Calculated properties

PBEsol predicts that gadolinium oxide bromide in P4/nmm has a unit-cell volume of 125.1 Å³ and a number of atoms in the cell of 6.
r2SCAN predicts that Ti5MoAl2C4 in P-3m1 has a cell volume of 151.3 Å³ and a number of atoms in the cell of 12.
HSE06 predicts that Sc₂Cd in Cmcm has a volume of the unit cell of 277.3 Å³ and a number of formula units Z of 4.
OFR2 predicts that AgIr₂Cu in P4/mmm has a unit-cell volume of 56.74 Å³ and a number of atoms in the cell of 4.
BLYP predicts that K₂Li₄AsSb in Pmm2 has a volume of the conventional unit cell of 216.5 Å³ and a number of formula units Z of 1.
PBEsol predicts that Rh2PtAl3 in P4/mmm has a unit-cell volume of 81.23 Å³ and a number of atoms in the cell of 6.
r2SCAN+rVV10 gives Ag₂MgSnTe₄ in I4̄2m a unit-cell volume (16 atoms) of 529.0 Å³ and a volume per atom of 33.06 Å³.
r2SCAN gives MoCoB in Pnma a unit-cell volume of 120.7 Å³ and a number of atoms in the cell of 12.